First-principles data

At the DFT (PBEsol) level, a lithium atom occupying a gold lattice site (LiAu) in orthorhombic LaAuCuGa2 (space group Cmme, no. 67) (on 1 of 6 sublattice sites) shows a density of states within about 0.4 eV of the Fermi level of 0.571 states/eV per atom.
At the r2SCAN meta-GGA level, Sc6CoRu3Ni2 (space group I4mm) (remark: doubtful: a missing or small moment may come from starting with too little spin, or none) shows a density of states within about 0.4 eV of the Fermi level of 0.417 states/eV per atom, a highest zone-centre vibration of the computed cell of 311.4 cm⁻¹ and an energy of mixing from Sc3Ru2Ni and Sc3Co2Ni in the P4/mmm structure of 7.690 meV/atom.